First-principles data

formula & symmetry & case & functional & remark & result & lab value \\
\hline
Li$_2$YScSe$_4$ & P2/m & - & PBE0-1/3 & - & theoretical band gap E$_g$ 3.42 eV & - \\
Ga$_2$Se$_3$S$_2$ & Cm & - & PBEsol & - & θ$_D$^el 264.5 K & - \\
VMoGe4 & Cmmm & - & LDA & - & formation energy -0.22 eV per atom & - \\
CsNpV$_2$O$_8$ & C2/m & - & r2SCAN+U & - & magnitude of m$_s$(Np) with SOC 1.63 Bohr magnetons; total m$_s$ (with SOC) 1.88 μB per formula unit & - \\
Cd$_2$As$_3$I & C2/c & - & r2SCAN + spin-orbit coupling & The undoped crystal's own electrons and holes change the coefficient by 10 μV/K or more up to 10¹⁸ per cm³ at 900 K, and the second set's often at heavier doping and lower temperature too. Those values hang on the gap, and on giving electrons and holes the same relaxation time. r2SCAN usually makes a gap too narrow. HSE06 gives these bands a gap of 1.44 eV & σ/τ in the direction of maximum conductivity at zero doping and T = 600 K 0.00018 ×10¹⁸ per Ω m s; σ/τ in the direction of maximum conductivity at zero doping and T = 900 K 0.014 ×10¹⁸ per Ω m s; second-largest eigenvalue of the σ/τ tensor at zero doping and 600 K 0.00013 ×10¹⁸ per Ω m s; second-largest eigenvalue of the σ/τ tensor at zero doping and 900 K 0.0097 ×10¹⁸ per Ω m s; σ$_3$/τ (undoped, 600 K) 8.3e-05 ×10¹⁸ per Ω m s; σ$_3$/τ (undoped, 900 K) 0.0067 ×10¹⁸ per Ω m s & - \\
Mg2Sn & Pnma & - & r2SCAN & - & formation energy -0.18 eV per atom & Mg2Sn (antifluorite, Fm-3m): formation enthalpy = -76.57 kJ/mol (300 K) \\
SrMnSi & P4/nmm & - & HSE06 & - & near-Fermi-level density of states (DOS, window half-width ≈ 0.2 eV) 0.420 states/eV per atom; spin polarization ratio near the Fermi energy 0.02 %; maximum spin magnetic moment on a single atom 3.542 Bohr magnetons & - \\
YbFePoO6 & P-31c & - & r2SCAN+U & - & formation energy -1.80 eV per atom & - \\
ZnNbF$_6$ & P$\bar{1}$ & - & r2SCAN shifted to the HSE06 gap & - & theoretical absorption threshold measured from the band-gap energy 0.15 eV; direct absorption onset at α = 10 μm⁻¹ 7.78 eV; linear absorption coefficient (direct transitions, 589 nm) 0.00 per μm; maximum theoretical PV efficiency for a 0.5-micrometer-thick absorber (direct absorption only) 6.1 % & - \\
Sr2Cu2ZnO2S2 & I4/mmm & - & r2SCAN & - & formation energy -1.65 eV per atom & - \\
Cr$_2$GaC & R$\bar{3}$m & (11$\bar{2}$0) facet, 7.1 Å film & PBEsol & - & surface energy per unit area 2.59 J/m² & - \\
Fr$_2$TlLuF$_6$ & Fm$\bar{3}$m & - & r2SCAN & - & cell volume per atom 22.3 A^3/atom & - \\
La$_2$Pd$_2$Sn & - & slab model of the (100) surface, about 12 Å thick (on the ordered crystal's own axes), with Lu for the outermost La & v2-sregTM & - & near-Fermi-level density of states (DOS, window half-width ≈ 0.2 eV) 0.463 states/eV per atom & - \\
Rb$_2$LiPbCl$_5$ & Cmc2$_1$ & - & r2SCAN+rVV10 & - & cell volume per atom 28.9 A^3/atom & - \\
Sr2MnSi2O7 & P-421m & - & r2SCAN+U+rVV10 & - & density 3.91 g/cm3; energy relative to competing phases -14 meV/atom & - \\
PuBr3-type NdBr$_3$ & - & conduction electrons & r2SCAN + spin-orbit coupling & - & maximum power factor per unit relaxation time (PF/τ) at 300 K 4.5 ×10¹⁰ W/(m K² s); maximum power factor per unit relaxation time (PF/τ) at 600 K 13 ×10¹⁰ W/(m K² s); maximum power factor per unit relaxation time (PF/τ) at 900 K 23 ×10¹⁰ W/(m K² s) & - \\